DFT results

Compound; Space group; Functional; Remark; Result
Cu₂NiPdSr₄; P6̄m2, #187; r²SCAN; -; "unit-cell volume 249.4 Å³; number of formula units Z 1"
AuCd-type MoPt; -; EAM (force field); -; "unit-cell volume 63.82 Å³; number of formula units Z 2"
S₂Se₂SiSn; C2, #5; HSE; -; "unit-cell volume 336.1 Å³; number of formula units Z 2"
MoN₂W; Imm2, #44; r²SCAN; -; "unit-cell volume 81.50 Å³; number of formula units Z 2"
CrNiSe₂; P3̄1m, #162; r²SCAN; "not the ground state; doubtful"; "unit-cell volume 209.0 Å³; number of atoms in the cell 12; volume per atom 17.42 Å³"
In4SnO8; C2/m; MACE-MPA-0 (machine-learned potential); -; "unit-cell volume (Z = 2) 390.8 Å³; volume per atom 15.03 Å³"
LaNbO₆Pt; P2₁/c, #14; r²SCAN; -; "unit-cell volume 464.4 Å³; number of formula units Z 4"
N₅Nb₃V₂; Cm, #8; r²SCAN; -; "unit-cell volume (20 atoms) 200.0 Å³; volume per atom 10.00 Å³"
AlCo₅Nb₂; C222, #21; GGA-PBEsol; -; "unit-cell volume 194.8 Å³; number of formula units Z 2"
erbium orthovanadate; I4̄m2, #119; GGA-PBEsol; -; "unit-cell volume 156.3 Å³; number of formula units Z 2; volume per atom 13.03 Å³"
Fe₃O₆Ti; R3, #146; CHGNet 0.3.0 (machine-learned potential); -; unit-cell volume (hexagonal axes, Z = 3) 322.5 Å³
CdMg₁₄O₁₆Zn; I4/mmm, #139; HSE; -; "unit-cell volume 613.8 Å³; number of formula units Z 2"